Simulation summary

With r2SCAN meta-GGA, we obtain for L21 Pd2HfAl a states at the Fermi level per eV per atom of its element (Pd 4d) of 0.32, a states at the Fermi level per eV per atom of its element (Hf 5d) of 0.91 and a states at the Fermi level per eV per atom of its element (Al 3p) of 0.43.
Calculations on conduction electrons in NaCaIrH6 (space group F-43m, cubic) with HSE06 + spin-orbit coupling yield a Seebeck coefficient at 900 K (doping 1e+18 per cm³) of -649 μV/K, a Seebeck coefficient at 900 K (doping 1e+19 per cm³) of -451 μV/K, a Seebeck coefficient at 900 K (doping 1e+20 per cm³) of -257 μV/K and a Seebeck coefficient at 900 K (doping 1e+21 per cm³) of -95 μV/K.
Calculations on Mg2BeHgZn2S6 (space group C2, monoclinic) with DFT (PBEsol) yield a formation energy of -0.9 eV per atom.
With r2SCAN meta-GGA, we obtain for SrRhGa4Ge2 (space group P4/mmm) a field gradient Vzz (Sr) of 2.97 ×10²¹ V/m², a field gradient's asymmetry (Sr) of 0.00, a quadrupole coupling size (Sr) of 21.9 MHz, a highest NQR line (Sr) of 3.65 MHz, a field gradient Vzz (Rh) of -2.58 ×10²¹ V/m² and a field gradient's asymmetry (Rh) of 0.00.
Calculations on Rb3NaMn2Br8 (space group P-3m1, trigonal) with r2SCAN+U+rVV10 yield an energy above hull of 60 meV/atom and a density of 3.50 g/cm³.
Calculations on Nb on W's site in WO(P2O7) (space group C2/m) with HSE06 hybrid DFT (remark: further charges may be stable) yield a transition level above valence band (+1/0) of 0.66 eV, a transition level below conduction band (+1/0) of 2.94 eV, a transition level above valence band (0/-1) of 1.04 eV and a transition level below conduction band (0/-1) of 2.56 eV.
With r2SCAN shifted to the HSE06 gap + spin-orbit coupling, we obtain for FrBi2F7 (space group Cmmm, orthorhombic) a refractive index at long wavelengths of 1.73, an electronic permittivity of 2.99, a refractive index at 589 nm of 1.77, a birefringence at long wavelengths of 0.061, a birefringence at 589 nm of 0.089 and a Abbe number of 21.
With HSE06 hybrid DFT, we obtain for YTaO4 (space group Cmc21) a density of 7.014 g/cm³, a mean distance to the nearest neighbour of 1.994 Å, a lattice constant a of 3.838 Å, a lattice constant b of 15.24 Å, a lattice constant c of 5.404 Å and a mean distance from the Y site to its 9 nearest neighbours of 2.587 Å. As measured, YTaO4 (phase not stated) has a density of 7.5 g/cm³ (Nb-activated phosphor).
With r2SCAN+rVV10, we obtain for the (101) surface of BiIn3Te2 (space group I4/mmm) (ending in half a plane of In over Te, In and Bi) a tensile surface stress averaged over directions of 0.3 N/m.
Calculations on MnCo2Sn (space group Fm-3m, cubic) ([110] axis strained uniaxially by +3%) with DFT-LDA yield a density of states within about 0.2 eV of the Fermi level of 0.339 states/eV per atom, a mean Fermi velocity of 5.106 10⁵ m/s, a spin polarisation near the Fermi level of 73.73 %, a largest spin moment on one atom of 3.065 μB, a magnetocrystalline anisotropy (positive for an easy axis) of 0.019 meV/atom and a magnetocrystalline anisotropy per volume (positive for an easy axis) of 0.238 MJ/m³. Measurements on unstrained MnCo2Sn (L2_1, Fm-3m) find an ordered moment of 3.6 μB (for Mn).
With r2SCAN+rVV10, we obtain for Fr2EuBr4 (space group I4/mmm) a net magnetic moment of 1.0 μB per atom.
Calculations on RbK2In3I6 (space group C2/m, monoclinic) with r2SCAN+rVV10 yield an energy above hull of 46 meV/atom, a cohesive energy of 2.68 eV/atom, a density of 4.06 g/cm³ and a formation energy with spin-orbit coupling of -1.049 eV/atom.
With r2SCAN shifted to the HSE06 gap, we obtain for KSr2RuO5 (space group Immm, orthorhombic) an onset of direct absorption at 1 per μm of 2.86 eV, a calculated onset above band gap of 0.19 eV, an onset of direct absorption at 10 per μm of 2.92 eV, a direct absorption at 589 nm of 0.00 per μm and an efficiency of an ideal solar cell 0.5 μm thick by direct absorption of 5.8 %.
Calculations on a-As21Ga30Se49 with r2SCAN+rVV10 (remark: a learned potential made the glass) yield a density of 4.73 g/cm³.
With r2SCAN meta-GGA, we obtain for LaAu6Ga4 (space group P-6m2, hexagonal) a formation energy of -0.4 eV per atom.
Calculations on monoclinic Dy2O3 (space group C2/m) with r2SCAN meta-GGA yield an electronic permittivity of 4.09, an ionic permittivity of 17.2, a refractive index of 2.02, a birefringence of 0.041, a reflectance below the gap of 0.114 and an electronic polarisability of 8.28 Å³ per formula unit. Experimentally, it has a refractive index of 2.035 (B, at 589 nm). Experimentally, Dy2O3 (phase not stated) has an electronic permittivity of 3.42 (optical-region permittivity, evaporated thin film, amorphous or polycrystalline).